First-principles data

Within r2SCAN meta-GGA, Co1 Pd1 Rh1 in Cmcm is found to have a field gradient Vzz (Pd) of 2.00 ×10²¹ V/m², a field gradient's asymmetry (Pd) of 0.22, a quadrupole coupling size (Pd) of 31.9 MHz and a highest NQR line (Pd) of 9.47 MHz.
Within r2SCAN meta-GGA, Be2 Ni1 in I4/mmm is found to have a bulk modulus of 168 GPa.
Within r2SCAN meta-GGA, high-temperature Ru2Ge3 (-1.5% (001) biaxial strain) is found to have a lattice constant a of 5.651 Å, a lattice constant c of 9.399 Å, a density of 9.296 g/cm³, a mean distance to the nearest neighbour of 2.400 Å, a shortest distance from Ru to its first shell of neighbours of 2.376 Å and a longest distance from Ru to its first shell of neighbours of 2.726 Å. Experiment gives unstrained Ru2Ge3 (orthorhombic Ru2Ge3 type, Pbcn) a density of 9.23 g/cm³ (X-ray density). Experiment gives unstrained Ru2Ge3 (tetragonal Ru2Si3 type, P-4c2) a = 5.709 Å (x-ray diffraction).
D022-scandium trialuminide in I4/mmm was studied in r2SCAN+rVV10, where its calculated band gap equals 0.0 eV.
Within DD-RSH-CAM with spin-orbit coupling, MgBe2Se3 in Cmc21 is found to have a calculated band gap of 4.8 eV.
Within r2SCAN and r2SCAN+rVV10, gallium(II) sulfide in R3m is found to have an electronic permittivity of 5.90, an ionic permittivity of 2.19, a refractive index of 2.43, a birefringence of 0.317, a reflectance below the gap of 0.174 and an electronic polarisability of 6.38 Å³ per formula unit. In the lab, GaS (P63/mmc) shows a refractive index of 2.715 (at 633 nm). In the lab, GaS (hexagonal, P63/mmc) shows an electronic permittivity of 6.7 (in the basal plane).
Within PET-MAD-S 1.6 (machine-learned potential), TiRh7 in Fm-3m (+3% biaxial strain in the (001) plane, other dimensions held) is found to have a lowest optical phonon at the zone centre (negative if imaginary) of 84.38 cm⁻¹.
Within r2SCANh, As32 Be15 Si16 Zn1 in I-4 is found to have a density of 4.16 g/cm³ and an energy above competing phases of 3 meV/atom.